First-principles data

PET-MAD-S 1.6 (machine-learned potential) predicts that Rb2NbI6 (rubidium niobium iodide) [Fm-3m, #225] has a shear modulus (Hill average) of 5.51 GPa, a Young's modulus (Hill average) of 14.37 GPa, an elastic constant C11 of 16.31 GPa, an elastic constant C12 of 10.07 GPa, an elastic constant C44 of 8.07 GPa and a Poisson's ratio (Hill average) of 0.303.
r2SCAN+U gives PbMnO(BO3) [Pnma] a largest atomic moment of 3.33 μB, a magnetisation of 0.53 T and a lead of parallel spins over the best other order of 4 meV per magnetic atom.